Formula & Symmetry & Theory & Unit cell volume (6 atoms) [Å³] \\
\hline
TaPt5 & P-62m & PET-OMAD-S (machine-learned potential) & 91.37 \\